DFT results

[r2SCAN] VCuTlCs2Te4 (P212121): energy of formation = -0.73 eV/atom
[r2SCAN+rVV10] CdPb2I6 (P-31m), at a temperature of 300 K: lattice thermal conductivity within one 100 nm grain (a) = 0.64 W/(m K), lattice thermal conductivity within one 100 nm grain (b) = 0.64 W/(m K), lattice thermal conductivity within one 100 nm grain (c) = 0.26 W/(m K)
[r2SCAN+U] FeAlO3 (R-3): hole mass (in the ab plane) = 3.3 m_e, hole mass (along c) = 41 m_e
[BLYP] half-Heusler BiRhZr: lowest optical phonon at the zone centre (negative if imaginary) = 146.5 cm⁻¹
[r2SCAN+U] Fe2OF3 (Pmn21): Curie Weiss temperature = -696 K
[r2SCAN+rVV10 shifted to the HSE06 gap] Mg2Cd2O5H2 (P-3m1): onset of direct absorption at 1 per μm = 2.93 eV, calculated onset above band gap = 0.18 eV, onset of direct absorption at 10 per μm = 4.34 eV, direct absorption at 589 nm = 0.00 per μm, efficiency of an ideal solar cell 0.5 μm thick by direct absorption = 4.3 %
[r2SCAN] Zn2NiY8 (C2/m): shear modulus = 21.0 GPa, Young's modulus = 55.5 GPa, Poisson ratio = 0.32, density = 5.11 g/cm³, hydrostatic bulk modulus = 51.2 GPa, universal anisotropy index = 2.5
[r2SCAN] Heusler AlMnAu2: mean Bader charge (Au) = -1.36 e, mean Bader charge (Mn) = 0.97 e, mean Bader charge (Al) = 1.75 e
[r2SCAN with HSE06 band edges] Ti2In2O7 (C2/m), Mg_In center: emission width at 300 K (electron capture at charge 0) = 0.73 eV
[r2SCAN] indium gallium zinc oxide (P2/m), Mg_Zn-V_Zn pair, ordered mixed crystal (remark: the host may rearrange around Mg_Zn–v_Zn(0)): metastable transition level above valence band (0/-1) = 0.07 eV
[r2SCAN with HSE06 band edges] Cu2TiTe3 (C2/m), Cu on Ti's site (remark: further charges may be stable): unpaired electrons (charge -2) = 1
[r2SCAN+rVV10] PdKHCl6 (P-1): hole mass (at 16° from [01−1]) = 2.6 m_e, hole mass (at 16° from [011]) = 3.8 m_e, hole mass (at 12° from the normal to the bc plane) = 17 m_e